Computed values

- HfTa2Al2 (P4/mbm): r2SCAN wavelength (dip in reflectance) 640 nm, reflectance (dip in reflectance) 43 %
- triclinic Au2BaSiS3Se (P1), P1 order with 40% unlike pairs: PET-OMat-S (machine-learned potential) volume 26.3 Å³ per atom
- triclinic ZnNi8P2 (P-1): r2SCAN formation energy -0.32 eV per atom
- rhombohedral Am3NaI8 (R-3m): r2SCAN+rVV10 resistivity times mean free path along worst axis 752 ×10⁻¹⁶ Ω m², spin polarisation of current 100 %
- K2HfH6 (P-62m): r2SCAN formation energy -0.43 eV per atom
- monoclinic Y6C3Se2S (C2/m), at 4.5 GPa: vdW-DF3-opt1 computed band gap 0.00 eV
- triclinic C16H8F8I4S2 (P-1): r2SCAN+rVV10 mean Bader charge (C) 0.24 e, mean Bader charge (H) 0.07 e, mean Bader charge (S) 0.00 e, mean Bader charge (I) 0.26 e, mean Bader charge (F) -0.68 e
- SnI2 (Pnma): LDA volume 35.5 Å³ per atom
- Ba2InGaO5 (Ima2): DD-RSH-CAM computed widest gap near the Fermi level 4.252 eV, computed gap between filled and empty levels 4.252 eV
- tetragonal AlMo4 (I4/m): r2SCAN resistivity from phonons at 300 K (in the basal plane) 31.80 μΩ cm, resistivity from phonons at 300 K (along c) 24.57 μΩ cm, electron-phonon coupling constant λ 0.437, electrons' mean free path at 300 K 5.829 nm
- monoclinic Ag4La5 (C2/m): r2SCAN log moment slope with log volume 0.97, hydrostatic bulk modulus 43.7 GPa
- B3 BeSe, -1.2% biaxial strain in the (111) plane: CAM-B3LYP computed smallest direct gap 8.539 eV, energy relative to the unstrained cell 4.159 meV/atom, mean in-plane stress, positive in tension -2.582 GPa [experimental value: unstrained BeSe (zincblende, F-43m): smallest direct gap = 5.5 eV (direct gap at zone centre)]